## Fr2PoBr6 (No. 225)
r2SCAN shifted to the HSE06 gap with spin–orbit coupling results
direct-transition absorption coefficient α(589 nm): 0.00 per μm
theoretical maximum power conversion efficiency of a 0.5 μm thick solar cell from direct absorption: 10.3 %